DFT results

Cu₂Mg₂Ca₃Sb₄ (P3̄m1), for T = 300 K by r2SCAN+rVV10 -> size of cubic forces relative to harmonic forces in per cent for classical thermal motion 21, percent 4-phonon contribution to τ⁻¹ of heat-carrying phonons 9, coherence contribution to lattice thermal conductivity in percent 4
Ca6Bi2AsP (P21/c), at 300 K by r2SCAN+rVV10 -> size of cubic forces relative to harmonic forces in per cent for classical thermal motion 19, percent 4-phonon contribution to τ⁻¹ of heat-carrying phonons 13, coherence contribution to lattice thermal conductivity in percent 22
Sn₂ZnBeAs₄ (I4̄2m), for T = 300 K by r2SCAN -> size of cubic forces relative to harmonic forces in per cent for classical thermal motion 17, percent 4-phonon contribution to τ⁻¹ of heat-carrying phonons 10, coherence contribution to lattice thermal conductivity in percent 0.00
GeSbSe (Pnna), for T = 300 K by r2SCAN+rVV10 -> size of cubic forces relative to harmonic forces in per cent for classical thermal motion 17, percent 4-phonon contribution to τ⁻¹ of heat-carrying phonons 13, coherence contribution to lattice thermal conductivity in percent 5
anti-CdI2-type dititanium oxide (P3̄m1), for T = 600 K by r2SCAN -> size of cubic forces relative to harmonic forces in per cent for classical thermal motion 20, percent 4-phonon contribution to τ⁻¹ of heat-carrying phonons 8, coherence contribution to lattice thermal conductivity in percent 1
lithium zinc germanate (Pc), for T = 600 K by r2SCAN -> size of cubic forces relative to harmonic forces in per cent for classical thermal motion 25, percent 4-phonon contribution to τ⁻¹ of heat-carrying phonons 9, coherence contribution to lattice thermal conductivity in percent 7
AlCdNaF₆ (Pnma), for T = 300 K by r2SCAN -> size of cubic forces relative to harmonic forces in per cent for classical thermal motion 18, percent 4-phonon contribution to τ⁻¹ of heat-carrying phonons 15, coherence contribution to lattice thermal conductivity in percent 26
Sr4CaS5 (I4/mmm), at 600 K by r2SCAN+rVV10 -> size of cubic forces relative to harmonic forces in per cent for classical thermal motion 24, percent 4-phonon contribution to τ⁻¹ of heat-carrying phonons 14, coherence contribution to lattice thermal conductivity in percent 6